Simulation summary

crystal, space group, system, functional, result
Ga4Al2AsSb5, "C2, monoclinic", "+1% (001) biaxial strain, out-of-plane dimension fixed", MACE-MPA-0 (machine-learned potential), "strain energy Es 2.090 meV/atom; average in-plane normal stress (+ tensile, − compressive) 1.140 GPa"
orthorhombic KNbO3, -, "+2.25% shear, axes [001] and [100]", DFT-LDA, strain energy Es 1.812 meV/atom; τ 2.089 GPa